{"formula": "Pr2NiO4 (praseodymium nickel oxide)", "sg": "P42/ncm, No. 138", "xc": "r²SCAN+U and HSE06", "static k value": 19.0}
{"formula": "beta-CsCoO2", "xc": "r²SCAN+U", "remark": "has imaginary modes; without LO-TO splitting", "highest Γ-point phonon frequency [cm-1]": 801}
{"formula": "RbNaCoBr4 (rubidium sodium cobalt bromide)", "sg": "P21/m, No. 11", "xc": "r²SCAN+U+rVV10", "electric field gradient (EFG) Vzz at rubidium nuclei [×10²¹ V/m²]": -2.40, "EFG asymmetry parameter η at the Rb site": 0.23, "size of the Rb NMR quadrupolar coupling CQ [MHz]": 7.74, "highest Rb NQR frequency [MHz]": 3.90, "electric field gradient (EFG) Vzz at sodium nuclei [×10²¹ V/m²]": -0.53, "EFG asymmetry parameter η at the Na site": 0.34}
{"formula": "Ba2Cu5Si2 (barium copper silicide)", "sg": "C2/m, No. 12", "xc": "DFT (r2SCAN)", "enthalpy of formation [eV/atom]": -0.11}